Simulation summary

Within evGW0@r2SCAN, cubic InNaRbKF$_{6}$ (space group F-43m) is found to have a computed band gap E$_{g}$ of 10.01 eV. triclinic CrAg$_{2}$RbCl$_{8}$ (space group P-1) was studied in r2SCAN+U+rVV10 shifted to the HSE06 gap, where its long-wavelength index of refraction equals 2.20, its high-frequency relative permittivity equals 4.82, its n(589 nm) equals 1.81, its Δn (long-wavelength limit) equals 0.751, its birefringence at 589 nm equals 1.186 and its energy at which direct absorption first reaches 1 per micrometre equals 1.42 eV. P-type transport in tetragonal Al$_{2}$GeTe$_{4}$ (space group I-4) was studied in HSE06 + spin-orbit coupling, where its thermoelectric power at 900 K and a carrier density of 1e+18 cm⁻³ equals 392 μV K⁻¹, its thermoelectric power at 900 K and a carrier density of 1e+19 cm⁻³ equals 482 μV K⁻¹, its thermoelectric power at 900 K and a carrier density of 1e+20 cm⁻³ equals 291 μV K⁻¹ and its thermoelectric power at 900 K and a carrier density of 1e+21 cm⁻³ equals 101 μV K⁻¹. orthorhombic Zn$_{3}$Au (space group Pmm2) was studied in DFT (PBEsol) (remark: without LO-TO splitting), where its highest Γ-point phonon frequency equals 205 1/cm. Within PET-OMat-S (machine-learned potential), monoclinic Al$_{2}$InScN$_{4}$ (space group C2/m) is found to have a lowest ω$_{opt}$(Γ) (< 0 if imaginary) of 162.2 1/cm. trigonal IrYCaO$_{6}$ (space group P-31c) was studied in r2SCAN meta-GGA, where its elastic tensor component C$_{11}$ equals 215 GPa, its elastic tensor component C$_{12}$ equals 110 GPa, its elastic tensor component C$_{13}$ equals 65.2 GPa, its elastic tensor component C$_{33}$ equals 82.0 GPa, its elastic tensor component C$_{44}$ equals 50.6 GPa and its elastic tensor component C$_{15}$ equals 7.6 GPa. Within r2SCAN meta-GGA, hexagonal SnGaPt$_{2}$ (space group P-6m2) is found to have an unscreened Drude plasma energy of 7.66 eV, a lowest unscreened intraband plasma energy over electric-field directions of 5.93 eV, a lowest plasmon energy of 14.95 eV, a −ε$_{1}$/ε$_{2}$ at 633 nm of 0.85 and an absorptance averaged over the solar spectrum in the opaque limit of 33 %. trigonal PdMg$_{6}$Li$_{2}$ (space group P-3m1) was studied in r2SCAN meta-GGA, where its Bader volume averaged over Li sites equals 3.9 Å³ and its Bader volume averaged over Pd sites equals 54.5 Å³. Within DFT (PBEsol), trigonal TiTa$_{4}$VC$_{6}$ (space group P-3m1) is found to have a lowest ω$_{opt}$(Γ) (< 0 if imaginary) of 77.76 1/cm. Within r2SCAN meta-GGA, tetragonal Ru$_{2}$SrB$_{2}$ (space group I4/mmm) is found to have a temperature coefficient of resistance (TCR) at 300 K of 0.40 % per K, a resistivity ρ at T = 77 K of 7.8 uOhm cm, a ρ$_{wire}$ (8 nm, 300 K, best of three axes) of 59 uOhm cm, a current-weighted average electron MFP ⟨ℓ⟩ at 300 K of 4.9 nm, a Drude momentum relaxation time at 300 K of 14 fs and a carrier thermal conductivity at 300 K according to the Wiedemann–Franz law of 13 W/m·K. Within HSE06 hybrid DFT, hexagonal Ti$_{4}$SiC$_{2}$S (space group P-6m2) is found to have a computed band gap E$_{g}$ of 0.00 eV. Within r2SCAN meta-GGA, SrCa2Pt7B2 (space group R-3m) is found to have an unscreened Drude plasma energy of 3.08 eV, a lowest unscreened intraband plasma energy over electric-field directions of 2.62 eV, a lowest plasmon energy of 12.61 eV, a −ε$_{1}$/ε$_{2}$ at 633 nm of 0.46, an absorptance averaged over the solar spectrum in the opaque limit of 39 % and a VLT (10 nm film) of 29 %. Within r2SCAN meta-GGA, La6Ni2Ga (space group Immm) is found to have an average volume per atom of 28.7 A^3/atom. Within r2SCAN+rVV10, monoclinic C$_{12}$H$_{8}$CoN$_{4}$O$_{2}$ (space group P2$_{1}$/c) is found to have a bulk elastic modulus of 27 GPa. Within r2SCAN meta-GGA, anhydrous carnotite (VUKO$_{6}$) is found to have a 3p-projected electron count per K site in the occupied bands of 6.0, a mean energy of the filled potassium 3p states measured from the valence band edge of -11.16 eV, a 6d-projected electron count per U site in the occupied bands of 1.7, a mean energy of the filled uranium 6d states measured from the valence band edge of -3.27 eV, a 5f-projected electron count per U site in the occupied bands of 2.6 and a mean energy of the filled uranium 5f states measured from the valence band edge of -1.70 eV. tetragonal CuRu$_{3}$Sc$_{4}$ (space group P4/mmm) was studied in r2SCAN meta-GGA, where its Sc 3d partial density of states at the Fermi level per eV per Sc atom equals 0.41, its Ru 4d partial density of states at the Fermi level per eV per Ru atom equals 0.30 and its Cu 3d partial density of states at the Fermi level per eV per Cu atom equals 0.10.